With r2SCAN+U, we obtain for monoclinic B4BiMn3O12 (space group C2) (evaluated at temperature T = 600 K) a frequency at which the normalised accumulated lattice thermal conductivity reaches 50% of 73 1/cm and a frequency at which the normalised accumulated lattice thermal conductivity reaches 90% of 400 1/cm. Calculations on WFe14Ge (space group Cmmm) with r2SCAN yield a nearest-neighbour Fe–Fe distance of 2.45 Å, a shortest Fe–Ge bond length of 2.50 Å and a shortest W–Fe bond length of 2.50 Å. With HSE06+SOC, we obtain for hole carriers in orthorhombic KYP2O7 (potassium yttrium diphosphate) (space group Cmcm) an absolute Seebeck coefficient S(T = 600 K) at doping level N = 1e+18 cm⁻³ of 791 μV K⁻¹, an absolute Seebeck coefficient S(T = 600 K) at doping level N = 1e+19 cm⁻³ of 593 μV K⁻¹, an absolute Seebeck coefficient S(T = 600 K) at doping level N = 1e+20 cm⁻³ of 396 μV K⁻¹ and an absolute Seebeck coefficient S(T = 600 K) at doping level N = 1e+21 cm⁻³ of 208 μV K⁻¹. Calculations on Fe6O (space group P-31m) with r2SCAN yield a unit-cell parameter a of 4.573 Å, a c-axis lattice parameter of 4.468 Å, a mass density of 7.204 g cm⁻³ and an average nearest-neighbor distance of 1.990 Å. Calculations on tetragonal In2Pd9Te (space group P4/mmm) with r2SCAN yield an avg. Im ε_inter for λ from 800 to 2500 nm of 47. Calculations on beta-zinc diphosphide with r2SCAN+SOC (remark: The undoped crystal's own electrons and holes change the coefficient by 10 μV/K or more up to 10¹⁸ per cm³ at 900 K, and the second set's often at heavier doping and lower temperature too. Those values hang on the gap, and on giving electrons and holes the same relaxation time. r2SCAN usually makes a gap too narrow. HSE06 gives these bands a gap of 1.45 eV) yield a thermopower of the undoped material at 600 K assuming DOS-proportional scattering of -166 μV K⁻¹ and a thermopower of the undoped material at 900 K assuming DOS-proportional scattering of -7 μV K⁻¹. Calculations on monoclinic AlNi5Pt6 (space group C2/m) with r2SCAN yield a 3d-projected electron count per Ni site in the occupied bands of 8.7, an occupied Ni 3d band centre relative to E_F of -2.04 eV, a 5d-projected electron count per Pt site in the occupied bands of 9.0, an occupied Pt 5d band centre relative to E_F of -3.76 eV, a 3p-projected electron count per Al site in the occupied bands of 2.4 and an occupied Al 3p band centre relative to E_F of -4.87 eV. Calculations on the S_i defect in orthorhombic BeHgS2 (space group Pna21) with HSE06 yield an ε(2+/0) − E_v of 0.79 eV and an E_c − ε(2+/0) of 1.78 eV. With r2SCAN, we obtain for the Sn_In-F_O complex in c-diindium trioxide a binding energy E_b (energy cost of separating the pair) for F_O^• + Sn_In^• -> (F_O–Sn_In)^•• of -0.61 eV. Calculations on monoclinic Cu3Se2Tl (space group C2/m) (ε_biax = +3% in the (001) plane) with r2SCAN yield an atomic volume of 20.1 A^3/atom. Calculations on cubic H6Li2Ni (space group Fm-3m) with r2SCAN yield an energy above the hull (EAH) of 8 meV per atom, an E_coh of 2.68 eV per atom and a mass density of 2.02 g cm⁻³. Calculations on triclinic Na2HPO4·H2O (space group P-1) (evaluated at temperature T = 300 K) with r2SCAN yield a lattice thermal conductivity along the a axis of 1.5 W m-1 K-1 and a phonon thermal conductivity along b of 2.0 W m-1 K-1.